First-principles data

## Al2GdCeO6 in Pmc21, orthorhombic
DFT (PBE) results
unit cell volume: 216.8 Å³
number of atoms in the cell: 20

## Mo2S3Se in Imm2
r2SCAN+D3(BJ) results
unit cell volume: 444.5 Å³
number of atoms in the cell: 24

## Fe7Pb in I4/mmm
r2SCAN meta-GGA results
unit-cell volume (16 atoms): 211.2 Å³
volume per atom: 13.20 Å³

## Ca3AsSb in Pm-3m, cubic
MACE-MPA-0 (machine-learned potential) results
unit-cell volume: 163.7 Å³
number of formula units Z: 1

## Mn2Rb3Cl7 in I4/mmm, tetragonal
r2SCAN+U+rVV10 results
unit cell volume (24 atoms): 659.0 Å³

## pyrite-type platinum diantimonide in Pa-3, cubic
DFT (PBEsol) results
conventional cell volume (12 atoms): 269.8 Å³

## IrSr2Ge in R3m, rhombohedral
DFT (PBEsol) results
unit cell volume (hexagonal axes, Z = 3): 385.6 Å³

## AlIn2P2As in P3m1, trigonal
r2SCAN meta-GGA results
volume of the unit cell (6 atoms): 148.4 Å³
volume per atom: 24.73 Å³

## BiIrSr2O6 in P-1, triclinic
MACE-MPA-0 (machine-learned potential) results
remark: not the ground state; doubtful
cell volume V: 147.1 Å³
number of formula units Z: 1

## dicalcium hexaborate (Ca2B6O11) in P4bm, tetragonal
r2SCAN meta-GGA results
volume of the unit cell: 330.2 Å³
number of atoms in the cell: 38

## alpha-quartz GeO2 in P3221
DFT (PBE) results
conventional cell volume (Z = 3): 129.7 Å³

## Zr12O13 in C2, monoclinic
r2SCAN meta-GGA results
unit cell volume: 629.5 Å³
number of atoms in the cell: 50

## BiCa2Sb2 in Immm, orthorhombic
rev-vdW-DF2 results
conventional cell volume (10 atoms): 311.2 Å³

## PuHg2F8 in I-4, tetragonal
r2SCAN+U results
cell volume V (22 atoms): 332.2 Å³
volume per atom: 15.10 Å³

## Ga8GeO14 in Pmc21, orthorhombic
r2SCAN meta-GGA results
volume of the conventional unit cell (46 atoms): 587.9 Å³
volume per atom: 12.78 Å³

## AgFr2Br6 in Fm-3m, cubic
PET-MAD-S 1.6 (machine-learned potential) results
volume of the unit cell: 1234 Å³
number of atoms in the cell: 36

## ZnMg3O4 in I4/mmm, tetragonal
r2SCAN+rVV10 results
conventional cell volume: 149.0 Å³
number of formula units Z: 2

## B20 cobalt monogermanide
rev-vdW-DF2 results
unit cell volume (Z = 4): 98.97 Å³

## Ga3Mo3Nb2 in P63/mcm, hexagonal
r2SCAN meta-GGA results
unit cell volume (16 atoms): 254.7 Å³

## CuSe3Br in Pmna, orthorhombic
revTPSS results
unit-cell volume: 509.6 Å³
number of atoms in the cell: 20

## Ta2HfC in Cmmm, orthorhombic
MACE-MPA-0 (machine-learned potential) results
unit cell volume: 127.7 Å³
number of formula units Z: 2
volume per atom: 15.96 Å³

## LuNa3I6 in C2, monoclinic
r2SCAN+rVV10 results
unit cell volume (20 atoms): 737.4 Å³

## AgAuZr6 in Pm-3, cubic
DFT-LDA results
unit-cell volume (Z = 1): 158.7 Å³

## Mo3W in Immm, orthorhombic
HSE06 hybrid DFT results
cell volume V (8 atoms): 124.1 Å³

## WTi3O8 in P2, monoclinic
CHGNet 0.3.0 (machine-learned potential) results
unit cell volume (Z = 1): 131.7 Å³

## CaCdPCl in P-6m2, hexagonal
DFT (PBE) results
cell volume (Z = 1): 110.8 Å³

## 2H-lead iodide in P-3m1, trigonal
r2SCAN+rVV10 results
cell volume: 127.1 Å³
number of formula units Z: 1

## FeCaLiO3 in C2, monoclinic
PET-OMat-S (machine-learned potential) results
cell volume V: 137.0 Å³
number of formula units Z: 2
volume per atom: 11.42 Å³

## AgNiVO4 in Pnma
r2SCAN+U results
volume of the unit cell: 327.3 Å³
number of formula units Z: 4

## Sn2GeS3 in P-3m1, trigonal
MACE-MPA-0 (machine-learned potential) results
cell volume: 140.4 Å³
number of formula units Z: 1
volume per atom: 23.40 Å³

## Sn3CdO4 in P3m1, trigonal
MACE-MPA-0 (machine-learned potential) results
cell volume V (Z = 1): 165.2 Å³

## Cu12As4S13 in I-43m, cubic
r2SCAN+rVV10 results
cell volume V: 1028 Å³
number of formula units Z: 2